First-principles data

LaFrTe4 in P4/nbm
functional: r²SCAN+rVV10
mean Bader charge (Fr): 0.78 e
mean Bader charge (La): 1.70 e
mean Bader charge (Te): -0.62 e

Mo4PaO12 in I4/mmm
functional: r²SCAN+U
states at Fermi level with spin-orbit coupling: 0.21 per eV per atom